First-principles data

We ran r²SCAN+U on CaCo2O4 (Cmcm) and found that its total magnetic moment per formula unit is 0.00 μB.
When orthorhombic V6Cr5Co (Immm, No. 71) is calculated with r²SCAN+rVV10, the net magnetisation per formula unit is 2.02 μB.
We ran DFT-r2SCAN on monoclinic Bi2MnTiO6 (P21, No. 4) and found that its net magnetisation per formula unit is 0.00 μB.
When cubic tungsten mononitride (Pm-3m, No. 221) is calculated with DFT-r2SCAN, the total magnetic moment per formula unit is 0.00 μB.
We ran DFT-r2SCAN on monoclinic Fe5B2 (C2/c, No. 15) and found that its magnetic moment per formula unit is 11.59 μB.
We ran DFT-r2SCAN on orthorhombic Fe3Pt2PdNi6 (Pmm2, No. 25) (remark: another spin order may be lower) and found that its net moment per formula unit is 15.31 μB.
When monoclinic Sr2CuRuO6 (C2/m, No. 12) is calculated with DFT-r2SCAN, the total magnetic moment per formula unit is 0.00 μB.
When cubic Fe2Co21B6 (Fm-3m, No. 225) is calculated with rSCAN, the total magnetic moment per formula unit is 35.05 μB.
We ran DFT-r2SCAN on triclinic Hf3TiO8 (P-1, No. 2) and found that its magnetic moment is 0.00 μB per formula unit.
When NaIO3 (R3m) is calculated with DFT-r2SCAN, the total spin moment is 0.00 μB/formula unit.
When rhombohedral CaLa2BiO6 (R3, No. 146) is calculated with DFT-r2SCAN, the net magnetic moment is 0.00 μB per formula unit.
We ran TPSS on NiPO4 (I41md) (remark: another spin order may be lower) and found that its total spin moment per formula unit is 1.00 μB.
When cubic YSc6Se8 (Fm-3m, No. 225) is calculated with DFT-r2SCAN, the net magnetic moment is 0.00 μB per formula unit.
When Zr3FeZn2 (P4/mmm) is calculated with DFT (LDA), the total spin moment is 0.46 μB/formula unit.
We ran DFT-r2SCAN on NaCrSe2 (P-3m1) (remark: another spin order may be lower) and found that its total magnetic moment per formula unit is 3.0 μB.
We ran DFT-PBEsol on monoclinic Ca4PbTi3O12 (P21/c, No. 14) and found that its net moment is 0.00 μB/formula unit.